First-principles data

## IrNi6Au [P4/mmm]
PBEsol+DMFT results
electronic heat capacity coefficient: 55.904 mJ/(mol K²)

## tetragonal NiPdZn2As2 [No. 115], ε = +1.5% along [100], all other strain components zero
PBEsol+DMFT results
electronic heat capacity coefficient: 5.430 mJ/(mol K²)

## monoclinic Pd3Ag2Sn [No. 10]
PBEsol+DMFT results
electronic heat capacity coefficient: 4.410 mJ/(mol K²)

## tetragonal PtPd2Au [No. 123], at the lattice parameters of PtPd2Cu
PBEsol+DMFT results
electronic heat capacity coefficient: 11.428 mJ/(mol K²)

## Mg2Ni3In [R-3m]
PBEsol+DMFT results
electronic heat capacity coefficient: 10.848 mJ/(mol K²)

## PtNi6Au [P4/mmm], -1.5% biaxial strain in the (001) plane
PBEsol+DMFT results
electronic heat capacity coefficient: 97.12 mJ/(mol K²)

## trigonal NbMoMgC [No. 164], at the lattice parameters of NbMoInC
PBEsol+DMFT results
electronic heat capacity coefficient: 8.072 mJ/(mol K²)

## orthorhombic CoNiInSb [No. 51], biaxially strained by -3% in the (100) plane
PBEsol+DMFT results
electronic heat capacity coefficient: 9.036 mJ/(mol K²)

## Ti3MoC3N [Cm]
PBEsol+DMFT results
electronic heat capacity coefficient: 7.664 mJ/(mol K²)

## Ru3Co [Immm], on the lattice of Fe3Co
PBEsol+DMFT results
electronic heat capacity coefficient: 32.656 mJ/(mol K²)

## Ru2Co3, (100) film, about 11 Å thick ({211} on the underlying cubic axes), with Ag for the outermost Ru
PBEsol+DMFT results
electronic heat capacity coefficient: 37.490 mJ/(mol K²)

## CoNi3S4 [P-43m]
PBEsol+DMFT results
electronic heat capacity coefficient: 21.296 mJ/(mol K²)